First-principles data

When ramsdellite-type TiO2 is calculated with r2SCAN, the mean on site force constant (Ti) is 325 N/m and the mean on site force constant (O) is 219 N/m.
When SrSb (space group P-62m) is calculated with r2SCAN+rVV10, the mean on site force constant (Sr) is 63 N/m and the mean on site force constant (Sb) is 76 N/m.
When epsilon-Cu3Sn (space group Pmmn) is calculated with r2SCAN, the mean on site force constant (Cu) is 74 N/m and the mean on site force constant (Sn) is 131 N/m.
When Ba3ScIrO6 (space group R-3c) is calculated with r2SCAN, the mean on site force constant (Ba) is 114 N/m, the mean on site force constant (Sc) is 249 N/m, the mean on site force constant (Ir) is 513 N/m and the mean on site force constant (O) is 155 N/m.
When Ca2TiSn2O8 (space group C2/m) is calculated with r2SCAN, the mean on site force constant (Ca) is 128 N/m, the mean on site force constant (Ti) is 292 N/m, the mean on site force constant (Sn) is 429 N/m and the mean on site force constant (O) is 196 N/m.
When Y3Al5S12 (space group Ia-3d) is calculated with r2SCAN, the mean on site force constant (Y) is 106 N/m, the mean on site force constant (Al) is 181 N/m and the mean on site force constant (S) is 141 N/m.
When CoP2O6 (space group C2/c) is calculated with r2SCAN+U, the mean on site force constant (Co) is 174 N/m, the mean on site force constant (P) is 1032 N/m and the mean on site force constant (O) is 395 N/m.
When CaCoP2O7 (space group P-1) is calculated with r2SCAN+U, the mean on site force constant (Ca) is 117 N/m, the mean on site force constant (Co) is 142 N/m, the mean on site force constant (P) is 1027 N/m and the mean on site force constant (O) is 360 N/m.
We ran r2SCAN+rVV10 on Au2InSbSe4 (space group P1) and found that its mean on site force constant (Au) is 101 N/m, its mean on site force constant (In) is 126 N/m, its mean on site force constant (Sb) is 100 N/m and its mean on site force constant (Se) is 119 N/m.
When ErPdTl (space group P-62m) is calculated with r2SCAN, the mean on site force constant (Er) is 76 N/m, the mean on site force constant (Pd) is 80 N/m and the mean on site force constant (Tl) is 101 N/m.
We ran r2SCAN on SrCoN3 (space group C2/m) and found that its mean on site force constant (Sr) is 94 N/m, its mean on site force constant (Co) is 406 N/m and its mean on site force constant (N) is 464 N/m.
We ran r2SCAN+U on Ni2CrTi3(PO4)6 (space group R3) and found that its mean on site force constant (Ni) is 132 N/m, its mean on site force constant (Cr) is 385 N/m, its mean on site force constant (Ti) is 392 N/m, its mean on site force constant (P) is 982 N/m and its mean on site force constant (O) is 353 N/m.
When low-temperature phase MnBi (space group P6_3/mmc) is calculated with r2SCAN, the mean on site force constant (Mn) is 73 N/m and the mean on site force constant (Bi) is 79 N/m.
When Sr2MgPtO6 (space group R-3) is calculated with r2SCAN, the mean on site force constant (Sr) is 84 N/m, the mean on site force constant (Mg) is 159 N/m, the mean on site force constant (Pt) is 790 N/m and the mean on site force constant (O) is 182 N/m.
We ran r2SCAN on La2CuN2F2 (space group I4/mmm) and found that its mean on site force constant (La) is 154 N/m, its mean on site force constant (Cu) is 172 N/m, its mean on site force constant (N) is 126 N/m and its mean on site force constant (F) is 65 N/m.
We ran r2SCAN on Ho2CoIn8 (space group P4/mmm) and found that its mean on site force constant (Ho) is 104 N/m, its mean on site force constant (Co) is 103 N/m and its mean on site force constant (In) is 82 N/m.
When Hf(SO4)2·4H2O (space group Fddd) is calculated with r2SCAN+rVV10, the mean on site force constant (Hf) is 395 N/m, the mean on site force constant (H) is 249 N/m, the mean on site force constant (S) is 1250 N/m and the mean on site force constant (O) is 448 N/m.
We ran r2SCAN on Ca2VO3(AsO4) (space group Cm) and found that its mean on site force constant (Ca) is 131 N/m, its mean on site force constant (V) is 804 N/m, its mean on site force constant (As) is 787 N/m and its mean on site force constant (O) is 258 N/m.
We ran r2SCAN+U on BaSr2Mn2Si4O14 (space group C2) and found that its mean on site force constant (Ba) is 104 N/m, its mean on site force constant (Sr) is 118 N/m, its mean on site force constant (Mn) is 323 N/m, its mean on site force constant (Si) is 720 N/m and its mean on site force constant (O) is 292 N/m.
When NiF3 (space group R-3) is calculated with r2SCAN+U, the mean on site force constant (Ni) is 458 N/m and the mean on site force constant (F) is 161 N/m.
When Mn3(PO4)2 (space group P21/c) is calculated with r2SCAN+U, the mean on site force constant (Mn) is 139 N/m, the mean on site force constant (P) is 995 N/m and the mean on site force constant (O) is 329 N/m.
We ran r2SCAN+rVV10 on Cs2RbPaSe4 (space group P2/m) and found that its mean on site force constant (Cs) is 28 N/m, its mean on site force constant (Rb) is 46 N/m, its mean on site force constant (Pa) is 214 N/m and its mean on site force constant (Se) is 76 N/m.
We ran r2SCAN on FeCo4Al5 (space group P4/mmm) and found that its mean on site force constant (Fe) is 156 N/m, its mean on site force constant (Co) is 200 N/m and its mean on site force constant (Al) is 178 N/m.
We ran r2SCAN on CoCrS3 (space group P2_1/m) and found that its mean on site force constant (Co) is 232 N/m, its mean on site force constant (Cr) is 177 N/m and its mean on site force constant (S) is 161 N/m.